Calculated properties

Q: What does r2SCAN meta-GGA give for lithium strontium germanide (Li2Sr2Ge3) in Cmcm?
A: The photon-energy span of the hyperbolic band is 0.00 eV, the metric chroma (C*) is 9, the L* is 64, the CIELAB red–green component is -1, the CIELAB yellow-blue coordinate b* is -9 and the smallest eigenvalue of the plasma frequency tensor is 2.01 eV.